Simulation summary

r2SCAN+DMFT at 600 K with a fixed double counting, paramagnetic, with an assumed rate for phonons run on Mn2Ga3 (space group P4/m) finished: ρ_DMFT(600 K) = 189 μΩ-cm, thermopower at 600 K from DMFT = 0.6 uV/K